At the DFT (r2SCAN) level, NiSr3Ba [Pm-3m, cubic] shows a states at the Fermi level per eV per atom of its element (Ba 5d) of 0.88, a states at the Fermi level per eV per atom of its element (Sr 4d) of 0.52 and a states at the Fermi level per eV per atom of its element (Ni 3d) of 0.25.

At the DFT (r2SCAN) level, InLa3Ge2 [Immm, orthorhombic] shows a states at the Fermi level per eV per atom of its element (La 5d) of 0.92, a states at the Fermi level per eV per atom of its element (La 4f) of 0.080, a states at the Fermi level per eV per atom of its element (In 5s) of 0.14, a states at the Fermi level per eV per atom of its element (In 5p) of 0.32, a states at the Fermi level per eV per atom of its element (Ge 4s) of 0.019 and a states at the Fermi level per eV per atom of its element (Ge 4p) of 0.29.

At the r2SCAN+rVV10 level, NiCaSr [P21/m, monoclinic] shows a states at the Fermi level per eV per atom of its element (Sr 4d) of 0.58, a states at the Fermi level per eV per atom of its element (Ca 3d) of 0.30 and a states at the Fermi level per eV per atom of its element (Ni 3d) of 0.72.

According to DFT (r2SCAN), ScCoPdAl [F-43m] has a states at the Fermi level per eV per atom of its element (Sc 3d) of 0.50, a states at the Fermi level per eV per atom of its element (Co 3d) of 0.25, a states at the Fermi level per eV per atom of its element (Pd 4d) of 0.14 and a states at the Fermi level per eV per atom of its element (Al 3p) of 0.28.

According to DFT (r2SCAN), In2Rh4CrSc [P4/mmm, tetragonal] has a states at the Fermi level per eV per atom of its element (Sc 3d) of 0.12, a states at the Fermi level per eV per atom of its element (Cr 3d) of 1.37, a states at the Fermi level per eV per atom of its element (Rh 4d) of 0.53, a states at the Fermi level per eV per atom of its element (In 5s) of 0.008 and a states at the Fermi level per eV per atom of its element (In 5p) of 0.12.

According to DFT (r2SCAN), Ga2Y2Ca [P4/mbm, tetragonal] has a states at the Fermi level per eV per atom of its element (Ca 3d) of 0.38, a states at the Fermi level per eV per atom of its element (Y 4d) of 0.77, a states at the Fermi level per eV per atom of its element (Ga 4s) of 0.007 and a states at the Fermi level per eV per atom of its element (Ga 4p) of 0.44.

At the DFT (r2SCAN) level, AgCu7 [C2/m, monoclinic] shows a states at the Fermi level per eV per atom of its element (Cu 3d) of 0.10 and a states at the Fermi level per eV per atom of its element (Ag 4d) of 0.054.

According to DFT (r2SCAN), VTiB4 [Immm, orthorhombic] has a states at the Fermi level per eV per atom of its element (Ti 3d) of 0.43, a states at the Fermi level per eV per atom of its element (V 3d) of 1.05 and a states at the Fermi level per eV per atom of its element (B 2p) of 0.057.

At the DFT (r2SCAN) level, Zr3NbAl12 [P4mm] shows a states at the Fermi level per eV per atom of its element (Zr 4d) of 0.54, a states at the Fermi level per eV per atom of its element (Nb 4d) of 0.69 and a states at the Fermi level per eV per atom of its element (Al 3p) of 0.11.

At the DFT (r2SCAN) level, Al5Au2La [Immm, orthorhombic] shows a states at the Fermi level per eV per atom of its element (La 5d) of 0.52, a states at the Fermi level per eV per atom of its element (La 4f) of 0.13, a states at the Fermi level per eV per atom of its element (Au 5d) of 0.077 and a states at the Fermi level per eV per atom of its element (Al 3p) of 0.22.

At the DFT (r2SCAN) level, Sr2Ga2Ge [C2/m] shows a states at the Fermi level per eV per atom of its element (Sr 4d) of 0.25, a states at the Fermi level per eV per atom of its element (Ga 4s) of 0.015, a states at the Fermi level per eV per atom of its element (Ga 4p) of 0.25, a states at the Fermi level per eV per atom of its element (Ge 4s) of 0.015 and a states at the Fermi level per eV per atom of its element (Ge 4p) of 0.13.

At the r2SCAN+rVV10 level, C16H12FeN6S4 [P21/c] shows a states at the Fermi level per eV per atom of its element (Fe 3d) of 2.29, a states at the Fermi level per eV per atom of its element (C 2p) of 0.14, a states at the Fermi level per eV per atom of its element (N 2p) of 0.084, a states at the Fermi level per eV per atom of its element (H 1s) of 0.00 and a states at the Fermi level per eV per atom of its element (S 3p) of 0.035.

According to DFT (r2SCAN), AuMg2LaGe [I4mm, tetragonal] has a states at the Fermi level per eV per atom of its element (La 5d) of 0.65, a states at the Fermi level per eV per atom of its element (La 4f) of 0.048, a states at the Fermi level per eV per atom of its element (Au 5d) of 0.042, a states at the Fermi level per eV per atom of its element (Ge 4s) of 0.019 and a states at the Fermi level per eV per atom of its element (Ge 4p) of 0.13.

At the DFT (r2SCAN) level, GaRh2BaP [I4mm, tetragonal] shows a states at the Fermi level per eV per atom of its element (Ba 5d) of 0.16, a states at the Fermi level per eV per atom of its element (Rh 4d) of 0.20, a states at the Fermi level per eV per atom of its element (Ga 4s) of 0.048, a states at the Fermi level per eV per atom of its element (Ga 4p) of 0.16 and a states at the Fermi level per eV per atom of its element (P 3p) of 0.21.

At the r2SCAN+rVV10 level, Ta3SiTe6 [Pnma, orthorhombic] shows a states at the Fermi level per eV per atom of its element (Ta 5d) of 0.85, a states at the Fermi level per eV per atom of its element (Si 3p) of 0.031, a states at the Fermi level per eV per atom of its element (Te 5s) of 0.010 and a states at the Fermi level per eV per atom of its element (Te 5p) of 0.15.

At the DFT (r2SCAN) level, Na4CeIn3S8 [R-3m] shows a states at the Fermi level per eV per atom of its element (Ce 5d) of 0.008, a states at the Fermi level per eV per atom of its element (Ce 4f) of 2.15, a states at the Fermi level per eV per atom of its element (In 5s) of 0.012, a states at the Fermi level per eV per atom of its element (In 5p) of 0.001 and a states at the Fermi level per eV per atom of its element (S 3p) of 0.002.

At the DFT (r2SCAN) level, Co3FeZr2 [P63/mmc, hexagonal] shows a states at the Fermi level per eV per atom of its element (Zr 4d) of 0.64, a states at the Fermi level per eV per atom of its element (Fe 3d) of 0.34 and a states at the Fermi level per eV per atom of its element (Co 3d) of 0.73.

At the DFT (r2SCAN) level, Mn5Ga2B2 [Cmce] shows a states at the Fermi level per eV per atom of its element (Mn 3d) of 0.44, a states at the Fermi level per eV per atom of its element (Ga 4s) of 0.026, a states at the Fermi level per eV per atom of its element (Ga 4p) of 0.14 and a states at the Fermi level per eV per atom of its element (B 2p) of 0.090.

At the DFT (r2SCAN) level, CoNi2Se4 [C2/m, monoclinic] shows a states at the Fermi level per eV per atom of its element (Ni 3d) of 0.32, a states at the Fermi level per eV per atom of its element (Co 3d) of 0.55 and a states at the Fermi level per eV per atom of its element (Se 4p) of 0.32.

At the DFT (r2SCAN) level, Nb3Rh [Fm-3m] shows a states at the Fermi level per eV per atom of its element (Nb 4d) of 0.50 and a states at the Fermi level per eV per atom of its element (Rh 4d) of 0.61.

At the DFT (r2SCAN) level, ZnCa3Ba [P21/m, monoclinic] shows a states at the Fermi level per eV per atom of its element (Ba 5d) of 1.18, a states at the Fermi level per eV per atom of its element (Ca 3d) of 0.64 and a states at the Fermi level per eV per atom of its element (Zn 3d) of 0.006.

At the DFT (r2SCAN) level, Mg2Pt3CuSi4 [P-4m2] shows a states at the Fermi level per eV per atom of its element (Pt 5d) of 0.32, a states at the Fermi level per eV per atom of its element (Cu 3d) of 0.19 and a states at the Fermi level per eV per atom of its element (Si 3p) of 0.50.

At the DFT (r2SCAN) level, ω-zirconium [P6/mmm, hexagonal] shows a states at the Fermi level per eV per atom of its element (Zr 4d) of 0.76.

At the DFT (r2SCAN) level, Pt5Fe4Nb [P4/mmm, tetragonal] shows a states at the Fermi level per eV per atom of its element (Nb 4d) of 0.77, a states at the Fermi level per eV per atom of its element (Fe 3d) of 0.83 and a states at the Fermi level per eV per atom of its element (Pt 5d) of 0.24.

According to DFT (r2SCAN), Ga4CuIr5 [P4/mmm, tetragonal] has a states at the Fermi level per eV per atom of its element (Ir 5d) of 0.33, a states at the Fermi level per eV per atom of its element (Cu 3d) of 0.31, a states at the Fermi level per eV per atom of its element (Ga 4s) of 0.040 and a states at the Fermi level per eV per atom of its element (Ga 4p) of 0.067.

According to DFT (r2SCAN), Y3Pd2Ag [Cmmm] has a states at the Fermi level per eV per atom of its element (Y 4d) of 0.81, a states at the Fermi level per eV per atom of its element (Pd 4d) of 0.19 and a states at the Fermi level per eV per atom of its element (Ag 4d) of 0.077.

According to DFT (r2SCAN), SnNb14Ti [P4/mmm, tetragonal] has a states at the Fermi level per eV per atom of its element (Ti 3d) of 1.35, a states at the Fermi level per eV per atom of its element (Nb 4d) of 1.06, a states at the Fermi level per eV per atom of its element (Sn 5s) of 0.066 and a states at the Fermi level per eV per atom of its element (Sn 5p) of 0.26.

According to r2SCAN+rVV10, OsTh2I2 [R-3m, rhombohedral] has a states at the Fermi level per eV per atom of its element (Th 6d) of 0.32, a states at the Fermi level per eV per atom of its element (Th 5f) of 0.077, a states at the Fermi level per eV per atom of its element (Os 5d) of 0.049 and a states at the Fermi level per eV per atom of its element (I 5p) of 0.033.

At the DFT (r2SCAN) level, Ba3Sr6Pt [R-3m] shows a states at the Fermi level per eV per atom of its element (Ba 5d) of 0.93, a states at the Fermi level per eV per atom of its element (Sr 4d) of 0.48 and a states at the Fermi level per eV per atom of its element (Pt 5d) of 0.049.

According to DFT (r2SCAN), Al2Ni4Ca3 [C2/m, monoclinic] has a states at the Fermi level per eV per atom of its element (Ca 3d) of 0.28, a states at the Fermi level per eV per atom of its element (Ni 3d) of 0.49 and a states at the Fermi level per eV per atom of its element (Al 3p) of 0.68.

At the DFT (r2SCAN) level, perovskite NiCaH3 shows a states at the Fermi level per eV per atom of its element (Ca 3d) of 0.17, a states at the Fermi level per eV per atom of its element (Ni 3d) of 0.45 and a states at the Fermi level per eV per atom of its element (H 1s) of 0.043.

At the DFT (r2SCAN) level, Rh4LuYb [F-43m, cubic] shows a states at the Fermi level per eV per atom of its element (Yb 5d) of 0.17, a states at the Fermi level per eV per atom of its element (Yb 4f) of 5.10, a states at the Fermi level per eV per atom of its element (Lu 5d) of 0.20, a states at the Fermi level per eV per atom of its element (Lu 4f) of 0.002 and a states at the Fermi level per eV per atom of its element (Rh 4d) of 0.68.